First-principles data

Within r2SCAN, Cu₃In₂ (P3̄m1) is found to have a volume of the unit cell of 83.10 Å³, a number of atoms in the cell of 5 and a volume per atom of 16.62 Å³.
Within PET-OMat-S (machine-learned potential), AlB₃As₂P₂ (Fmm2) is found to have a cell volume V (32 atoms) of 479.5 Å³ and a volume per atom of 14.99 Å³.
Within PBEsol, Sr₂CaMgCl₈ (Pmmm) is found to have a unit cell volume of 342.9 Å³ and a number of formula units Z of 1.
bcc In was studied in r2SCAN, where its unit-cell volume (2 atoms) equals 53.32 Å³.
Zr₃NbC₂N₂ (P6̄m2) was studied in PBEsol, where its cell volume V equals 94.34 Å³, its number of atoms in the cell equals 8 and its volume per atom equals 11.79 Å³.
Lu(OH)₂Cl (Pnma) was studied in r2SCAN+rVV10, where its unit cell volume (24 atoms) equals 269.3 Å³.
Within PBE, NiCu₃ (I4/mmm) is found to have a volume of the unit cell of 93.18 Å³, a number of atoms in the cell of 8 and a volume per atom of 11.65 Å³.
Within r2SCAN+rVV10, NaAs₄O₆Cl (P6/mmm) is found to have a volume of the conventional unit cell (Z = 1) of 202.4 Å³.
Cr₅B₃ (I4/mcm) was studied in r2SCAN, where its volume of the conventional unit cell (32 atoms) equals 288.6 Å³.
Within rev-vdW-DF2, MgSn3O4 (P4mm) is found to have a volume of the unit cell of 143.4 Å³ and a number of atoms in the cell of 8.
Within r2SCAN, CoRh (P3̄m1) is found to have a cell volume V of 50.18 Å³ and a number of atoms in the cell of 4.
Within r2SCAN, CsCl-type MgPd (Pm3̄m) is found to have a unit cell volume (Z = 1) of 31.40 Å³ and a volume per atom of 15.70 Å³.
Within r2SCAN, Ni₃Pt₅ (P4/mmm) is found to have a cell volume of 109.4 Å³, a number of formula units Z of 1 and a volume per atom of 13.68 Å³.
Co₈Ni (I4/mmm) was studied in r2SCAN, where its cell volume V equals 194.3 Å³ and its number of atoms in the cell equals 18.
Within PBEsol, La₂GeSiO₇ (Cm) is found to have a volume of the conventional unit cell of 332.4 Å³ and a number of formula units Z of 2.
Within MACE-MPA-0 (machine-learned potential), InAlS2 (C2/c) is found to have a unit cell volume of 430.6 Å³ and a number of formula units Z of 4.